- SrAgZnGa [R3m]: PBEsol volume of the conventional unit cell (hexagonal axes, Z = 3) 277.2 Å³
- Zr3AlSi5 [Cmcm]: r2SCAN cell volume 610.9 Å³, number of atoms in the cell 36
- Na2SrSbH [P4/mbm]: r2SCAN+rVV10 unit-cell volume (10 atoms) 238.8 Å³, volume per atom 23.88 Å³
- BiScO3 [Pcca]: MS1 unit-cell volume 305.5 Å³, number of atoms in the cell 20
- InOBr [Pmmn]: PBE+D3(BJ) unit cell volume (Z = 2) 129.7 Å³
- Sc2IrAg [P4/mmm]: r2SCAN volume of the conventional unit cell 72.95 Å³, number of formula units Z 1
- Cd5ZnSe2Te4 [P3m1]: r2SCAN0 volume of the conventional unit cell (12 atoms) 378.3 Å³, volume per atom 31.53 Å³
- ZrTaSiGe [Pmmm]: PET-MAD-S 1.6 (machine-learned potential) volume of the conventional unit cell 139.3 Å³, number of formula units Z 2, volume per atom 17.41 Å³
- InS [Fm-3m]: r2SCAN unit cell volume 179.0 Å³, number of formula units Z 4, volume per atom 22.37 Å³
- GaSi3N5 [Cm]: r2SCAN cell volume 383.8 Å³, number of formula units Z 4
- C2H8Hg3NSb3Se8 [Aem2]: r2SCAN+rVV10 volume of the conventional unit cell 2020 Å³, number of formula units Z 4, volume per atom 20.20 Å³
- MgBe3Te2Se2 [Pmn21]: r2SCAN volume of the unit cell 353.8 Å³, number of atoms in the cell 16
- Heusler LiAg2In: CHGNet 0.3.0 (machine-learned potential) cell volume 294.1 Å³, number of atoms in the cell 16, volume per atom 18.38 Å³
- WPtS4 [P2/m]: r2SCAN+rVV10 volume of the unit cell (6 atoms) 114.8 Å³
- CoSi [P63/mmc]: GFN1-xTB (tight binding) cell volume V 62.81 Å³, number of atoms in the cell 4, volume per atom 15.70 Å³
- NaAu2Cl3 [I4/mmm]: PBEsol cell volume (12 atoms) 278.0 Å³
- MgTiN2 [Pnma]: r2SCAN unit cell volume (16 atoms) 183.0 Å³
- Rb2CdSiTe4 [C2]: r2SCAN+rVV10 unit cell volume 614.9 Å³, number of formula units Z 2
- PtAgHg3Cu3 [Pmmm]: r2SCAN unit-cell volume (Z = 1) 130.1 Å³, volume per atom 16.26 Å³
- Sr2Ag [Pnnm]: HSE06 unit-cell volume (Z = 2) 270.0 Å³
- Au4Pb2P3Sb [Cm]: PBEsol unit cell volume 455.4 Å³, number of formula units Z 2
- ordered GaP0.4As0.6 [Imm2]: PBEsol unit cell volume 431.7 Å³, number of atoms in the cell 20
- Ac2GeI2 [R-3m]: r2SCAN+rVV10 conventional cell volume (hexagonal axes, 15 atoms) 618.3 Å³
- TlCuCd3Zn7Co2S13 [Cm]: r2SCAN volume of the unit cell 1117 Å³, number of formula units Z 2
- BaSrCa2O4 [Cmmm]: SCAN+rVV10 cell volume 266.0 Å³, number of formula units Z 2
- LiMg2GaS4 [I-42m]: r2SCAN+D4 volume of the unit cell 339.2 Å³, number of formula units Z 2, volume per atom 21.20 Å³
- ordered YIn1.5Ga1.5N4 [P3m1]: r2SCAN volume of the unit cell 234.0 Å³, number of atoms in the cell 16
- Sc2HfGa5 [I4mm]: r2SCAN cell volume 286.0 Å³, number of formula units Z 2, volume per atom 17.88 Å³
- Cu2InN [R-3m]: SevenNet-l3i5 (machine-learned potential) unit cell volume (hexagonal axes, Z = 3) 164.1 Å³, volume per atom 13.67 Å³
- Mg2ZnN2 [I4/mmm]: HSEsol cell volume (10 atoms) 156.8 Å³
- SiTeSe [Cc]: r2SCAN+rVV10 volume of the conventional unit cell (12 atoms) 354.5 Å³, volume per atom 29.54 Å³
- LBO (LiB3O5): r2SCANh unit cell volume (36 atoms) 317.2 Å³